Simulation summary

HSEsol run on Br6 Cu1 Ga1 Rb2 in Fm-3m finished: cell volume V (Z = 4) = 1110 Å³
PET-OMat-S+D3(BJ) (machine-learned potential) run on Ag1 Cl6 Rb2 Rh1 in P-3m1 finished: cell volume V = 271.8 Å³, number of atoms in the cell = 10, volume per atom = 27.18 Å³